Calculated properties

rev-vdW-DF2 predicts that TaTeS (space group R3m) has a mean atomic volume of 22.8 A^3/atom. GFN1-xTB (tight binding) gives 3C-silicon carbide (space group F-43m) (under uniaxial strain of +4.5% in the [111] direction) a strain energy of 27.66 meV atom⁻¹ and a σ (uniaxial, tension positive) of 17.16 GPa. DFT-r2SCAN gives LiYbSn (space group P6_3/mmc) a B_0 of 42 GPa. DFT (LDA) gives rhombohedral aluminum carbide (under uniaxial strain of +1.6% in the [0001] direction) a theoretical minimum vertical band gap of 1.988 eV. r2SCAN+U gives TlV(SO4)2 (space group C2/m) a mean atomic volume of 14.6 A^3/atom. GW (G0W0 from PBE) gives LiF (space group Fm-3m) a theoretical energy gap of 13.63 eV. Experiment gives it a band gap of 13.6 eV (NaCl structure). SevenNet-0+D3(BJ) (machine-learned potential) predicts that an ultrathin sheet of SbNbN2Cl2 (space group R3m) (1 layer thick) has a cleavage energy E_cl of 0.32 J/m^2. DFT-r2SCAN gives Li3BeCd2P3 (space group Cc) a density of 3.85 g/cm³, an energy above the convex hull of competing phases of 48 meV atom⁻¹ and an atomization energy per atom of 2.87 eV per atom. r2SCAN+rVV10 predicts that Cd2SnF6 (space group P-31m) has a mean atomic volume of 15.7 A^3/atom. DFT-PBE predicts that ScTaFe4 (space group F-43m) has a density of 9.14 g/cm³, an energy above the convex hull of competing phases of 16 meV atom⁻¹, an atomization energy per atom of 5.55 eV per atom and a density of states at the Fermi energy of 0.80 per eV per atom. DFT-r2SCAN predicts that Li2Cd2In (space group R-3m) has a density of 5.99 g/cm³, an energy above the convex hull of competing phases of 29 meV atom⁻¹, an atomization energy per atom of 1.80 eV per atom and a density of states at the Fermi energy of 0.20 per eV per atom. DFT-PBEsol predicts that zinc-blende aluminum arsenide (space group F-43m) (-1.6% equibiaxial strain in (110)) has a m_h* (harmonic average over directions) of 0.240 m₀.